[r2SCAN+rVV10] FeSn₂C₆N₆ (space group #147): area-normalized exfoliation energy = 24.6 meV Å⁻², E_exfol/atom = 72 meV/atom, exfoliation energy of the unrelaxed monolayer = 33.7 meV Å⁻²
[r2SCAN+rVV10] UHCl₂ (space group #194): area-normalized exfoliation energy = 13.2 meV Å⁻², E_exfol/atom = 44 meV/atom, ionization potential of the 2D sheet = 4.46 eV
[r2SCAN+rVV10] TiVSe4 (space group P2/m): area-normalized exfoliation energy = 22.52 meV Å⁻²
[r2SCAN+rVV10] NiBa₂P (space group #160): area-normalized exfoliation energy = 45.7 meV Å⁻², E_exfol/atom = 169 meV/atom, density of states D(E_F) of the free-standing layer = 0.60 per eV per atom, single-layer work function Φ = 2.97 eV, net moment μ_net of the free-standing layer = 1.05 μB per formula unit
[r2SCAN+rVV10] HfTeS (space group #156): area-normalized exfoliation energy = 18.3 meV Å⁻²
[r2SCAN+rVV10] GaRhSrBa (space group #160): area-normalized exfoliation energy = 40.3 meV Å⁻², E_exfol/atom = 163 meV/atom, density of states D(E_F) of the free-standing layer = 0.83 per eV per atom, vacuum level shift ΔE_vac across the layer = 0.07 eV, monolayer thickness t (top to bottom atomic plane) = 4.11 Å
[r2SCAN+rVV10] TaFeSe₃ (space group #11): area-normalized exfoliation energy = 20.6 meV Å⁻², E_exfol/atom = 71 meV/atom, ionization potential of the 2D sheet = 5.36 eV
[r2SCAN+rVV10] Ta2NbS6 (space group C2/m): area-normalized exfoliation energy = 21.9 meV Å⁻², E_exfol/atom = 72 meV/atom, interlayer binding energy for an energetically more favourable stacking = 23.8 meV Å⁻², density of states D(E_F) of the free-standing layer = 0.38 per eV per atom, single-layer work function Φ = 5.46 eV
[optB86b-vdW] Ta₂CuS₄ (space group #156): area-normalized exfoliation energy = 28.7 meV Å⁻²
[r2SCAN+rVV10] NaSb2Te4 (space group R-3m): area-normalized exfoliation energy = 21.1 meV Å⁻², exfoliation energy per unit area without the van der Waals term = 6.2 meV Å⁻²
[r2SCAN+rVV10] CaB₂O₈H₈ (space group #2): area-normalized exfoliation energy = 57.0 meV Å⁻², E_exfol/atom = 70 meV/atom, exfoliation energy of the unrelaxed monolayer = 71.7 meV Å⁻², ionization potential of the 2D sheet = 6.45 eV, χ (monolayer) = 1.32 eV
[r2SCAN+rVV10] Sn₂IBr₃ (space group #12): area-normalized exfoliation energy = 12.4 meV Å⁻², E_exfol/atom = 71 meV/atom, exfoliation energy of the unrelaxed monolayer = 15.0 meV Å⁻², ionization potential of the 2D sheet = 6.38 eV
[r2SCAN+rVV10] C₁₄H₉LaN₂O₁₀ (space group #2): area-normalized exfoliation energy = 23.4 meV Å⁻², E_exfol/atom = 37 meV/atom, ionization potential of the 2D sheet = 6.82 eV, χ (monolayer) = 3.84 eV
[r2SCAN+rVV10] CdI2-type ZrTe₂: area-normalized exfoliation energy = 21.3 meV Å⁻², exfoliation energy per unit area without the van der Waals term = 5.5 meV Å⁻²
[vdW-DF3-opt2] BiPd₅Se₂ (space group #139): area-normalized exfoliation energy = 30.2 meV Å⁻²
[r2SCAN+rVV10] Bi₂SrSe₄ (space group #166): area-normalized exfoliation energy = 17.9 meV Å⁻², E_exfol/atom = 40 meV/atom, ionization potential of the 2D sheet = 6.41 eV